Ba3MnSb2O6 [P-3m1] (at 3 GPa) was studied in DFT (LDA), where its DOS near E_F (about ±0.4 eV) equals 0.202 states/eV per atom, its spin polarization P close to the Fermi level equals 13.31 % and its largest on-site spin moment equals 4.146 Bohr magnetons. La8Sb3As2S3 [C2/m, no. 12] (+0.5% [001] uniaxial strain) was studied in DFT-r2SCAN, where its DOS near E_F (about ±0.4 eV) equals 0.374 states/eV per atom, its energy difference ΔE with respect to the unstrained lattice equals 0.192 meV/atom and its uniaxial tensile stress (negative in compression) equals 0.410 GPa. Within DFT-r2SCAN, the Y-Ag-Au-In compound Y6Ag3AuIn2 [I4mm, no. 107] is found to have a DOS near E_F (about ±0.4 eV) of 0.663 states/eV per atom, a max. Γ phonon freq. (computed cell) of 173.3 1/cm and an enthalpy of mixing ΔH_mix from the P4/mmm end members Y3Ag2In and Y3Au2In of -2.538 meV/atom. the Ba-Pt-Ga-Sn compound Ba2Pt4Ga3Sn [P-4m2, no. 115] was studied in OFR2, where its DOS near E_F (about ±0.4 eV) equals 0.487 states/eV per atom. Within DFT-HSE06, La2Y2PSbBi2 [P2/m, no. 10] is found to have a DOS near E_F (about ±0.4 eV) of 0.113 states/eV per atom and an enthalpy of mixing ΔH_mix from the P2/m end members La4PSbBi2 and Y4PSbBi2 of 23.16 meV/atom. PtAgC4N4 [Cmcm, no. 63] was studied in PBEsol+SOC, where its DOS near E_F (about ±0.4 eV) equals 0.303 states/eV per atom. the Lu-Zr-Ti-Co compound LuZrTi4Co6 [I4/mmm, no. 139] was studied in DFT-PBEsol, where its DOS near E_F (about ±0.4 eV) equals 0.927 states/eV per atom and its largest on-site spin moment equals 0.234 Bohr magnetons. the magnesium germanide MgGe6 [Cmcm, no. 63] was studied in DFT-PBEsol, where its DOS near E_F (about ±0.4 eV) equals 0.322 states/eV per atom.